Calculated properties

Compound; Symmetry; experiment; Method; Remark; Result
Zr2FePt3Si4; P-4m2, no. 115; -; r2SCAN; -; "Drude plasma energy ħΩ_p 2.45 eV; √⟨v_F²⟩ 4.19 ×10⁵ m/s; ρ0 × λ 35.6 ×10⁻¹⁶ Ω m²; lowest free-carrier plasma energy 1.85 eV; maximum plasma energy ħω_p 2.71 eV; resistivity scaling figure of merit ρλ for the best axis 29.0 ×10⁻¹⁶ Ω m²"
Rb3AmP2S8; P21, no. 4; -; r2SCAN+rVV10; -; "n(Rb 4p) per atom summed over filled states 6.0; centre of gravity of the occupied Rb 4p states with respect to the top of the valence band -10.34 eV; n(Am 6d) per atom summed over filled states 1.9; n(Am 5f) per atom summed over filled states 6.3; centre of gravity of the occupied Am 5f states with respect to the top of the valence band -0.81 eV; n(P 3p) per atom summed over filled states 2.8"
InGa2PAs2; Cm, no. 8; -; HSE06; -; calculated Eg 1.23 eV
Na2BaH4; Cmcm, no. 63; -; r2SCAN+rVV10 shifted to the HSE06 gap; -; "na(589 nm) 1.89; RI at 589 nm (along b) 1.86; RI at 589 nm (along c) 1.84"
ZrTi2N4; Cmcm, no. 63; -; r2SCAN; -; volume per atom 10.4 Å³/atom
chalcopyrite CuInS2; I-42d, no. 122; band gap = 1.53 eV (chalcopyrite, 300 K), band gap = 1.53 eV (bulk); HSE06; -; "calculated Eg^dir 1.22 eV; calculated band gap with SOC 1.21 eV"
TiTaAl; P63/mmc, no. 194; -; HISS; -; volume per atom 16.4 Å³/atom
SiTe; P-3m1, no. 164; -; r2SCAN+rVV10; -; "interband ε2 at 3 eV 13; interband ε2 at 5 eV 9.5"
monoclinic CoGe; C2/m; -; r2SCAN; -; "Drude plasma energy ħΩ_p 4.42 eV; √⟨v_F²⟩ 4.51 ×10⁵ m/s; ρ0 × λ 12.1 ×10⁻¹⁶ Ω m²; lowest free-carrier plasma energy 2.39 eV; maximum plasma energy ħω_p 6.53 eV; resistivity scaling figure of merit ρλ for the best axis 6.06 ×10⁻¹⁶ Ω m²"
Hf3Cu4; I4/mmm, no. 139; -; r2SCAN; -; "unscreened free-electron (Drude) plasma energy 3.92 eV; smallest principal Drude plasma energy ħω_p 2.25 eV; lowest plasmon frequency 15.70 eV; solar absorptance αs (opaque) 46 %; daylight transmittance of a 10 nm film 20 %; spectral width of the hyperbolic regime 0.00 eV"
CaIr2In2; P21/m, no. 11; -; LDA; doubtful: it includes the strain energy of another functional's geometry; E_f -0.18 eV atom⁻¹
MgO; Fm-3m, no. 225; -; r2SCAN; -; "electron Fröhlich coupling constant α 1.74; binding energy of the large electron polaron 158.8 meV; large-polaron mass m_pol (electrons) 0.515 m_0; hole Fröhlich coupling constant α 3.89; large-polaron binding energy Ep (holes) 366.8 meV; m_pol* (large hole polaron) 5.919 m_0"